Calculated properties

When ordered PbS<sub>0.5</sub>Se<sub>0.5</sub> (space group Pmm2) is calculated with DFT-PBE, the unit cell volume is 115.2 Å³ and the number of atoms in the cell is 4. We ran DFT-r2SCAN on ScBi<sub>2</sub>S<sub>4</sub>I (space group C2/m) and found that its volume of the conventional unit cell is 429.8 Å³ and its number of formula units Z is 2. When AgNpSb<sub>2</sub> (space group P4/nmm) is calculated with DFT-r2SCAN, the cell volume V (8 atoms) is 202.6 Å³. We ran DFT-PBE on AlBaGeH (space group P3m1) and found that its volume of the conventional unit cell is 87.44 Å³ and its number of formula units Z is 1.